r²SCAN+rVV10 shifted to the HSE06 gap predicts that C9H15NO7 (space group Cc) has a direct absorption onset at α = 1 μm⁻¹ of 6.59 eV, a theoretical offset of the absorption onset above the band gap of 0.09 eV, a direct absorption onset at α = 10 μm⁻¹ of 7.47 eV, an optical absorption coefficient for vertical transitions at a wavelength of 589 nm of 0.00 per μm and a η_max of an ideal 0.5 μm thick solar cell (direct transitions only) of 0.0 %. r²SCAN gives BaTeO4 (space group P2_1/c) (at 300 K) an intragrain lattice thermal conductivity along a for a grain size of 100 nm of 1.4 W m⁻¹ K⁻¹, an intragranular κ_lat along the b axis (grain size 100 nm) of 2.3 W m⁻¹ K⁻¹ and a c-axis lattice thermal conductivity of a single 100 nm grain of 1.1 W m⁻¹ K⁻¹. r²SCAN+rVV10 predicts that CrSnSe3 (space group P2_1/m) has an occupied Se 4p band center relative to the Fermi level of -3.18 eV. r²SCAN predicts that Gd3InO6 (space group Cmc21) has an energy above hull (E_hull) of 45 meV/atom, an E_coh of 6.36 eV atom⁻¹ and a volumetric mass density of 7.87 g cm⁻³. GFN1-xTB (tight binding) predicts that Ga2AlPAs2 (space group I-4m2) (+1.6% biaxial strain in the (001) plane) has a ΔE vs. the undeformed cell of 3.056 meV/atom and an average in-plane stress (tensile positive) of 1.281 GPa. r²SCAN+U gives ZnNi2O4 (space group I4_1/a) an EFG tensor eigenvalue Vzz for Zn of 0.184 ×10²¹ V/m², a quadrupole asymmetry parameter for zinc of 0.00, a Zn NQCC (absolute value) of 0.544 MHz, a highest zero-field quadrupole resonance frequency of the Zn nuclei of 0.163 MHz, an EFG tensor eigenvalue Vzz for Ni of -5.05 ×10²¹ V/m² and a quadrupole asymmetry parameter for nickel of 0.21. HSE06 predicts that InGeAsS (space group P3m1) has a theoretical monolayer band gap of 2.32 eV. r²SCAN predicts that α-BP3N6 has a √⟨u²⟩ per Cartesian component for B at 0 K of 0.048 Å, a √⟨u²⟩ per Cartesian component for P at 0 K of 0.036 Å and a √⟨u²⟩ per Cartesian component for N at 0 K of 0.049 Å. r²SCAN predicts that Mg5Pt2 (space group Ibam) has a total magnetic moment per atom of 0.00 μB/atom. r²SCAN+U predicts that Pu3HfO7 (space group Cmcm) has a mean Bader effective charge QB of Pu of 2.26 e, a mean Bader effective charge QB of Hf of 2.71 e and a mean Bader effective charge QB of O of -1.35 e. r²SCAN+rVV10 with HSE06 band edges gives a cubic carbon(110)/monoclinic arsenic triselenide (010) stack a valence-band edge of C above that of As2Se3 of -0.63 eV and a conduction-band edge of C above that of As2Se3 of 2.71 eV. r²SCAN+rVV10 predicts that Ba3In2Se6 (space group C2/c) has a bulk modulus divided by modulus of rigidity of 1.94, a longitudinal wave velocity of 3.16 km s⁻¹, a transverse speed of sound of 1.75 km s⁻¹, a Debye-averaged speed of sound of 1.95 km s⁻¹, a Debye temperature (ΘD) of 183 K and a κph,min of 0.37 W m⁻¹ K⁻¹.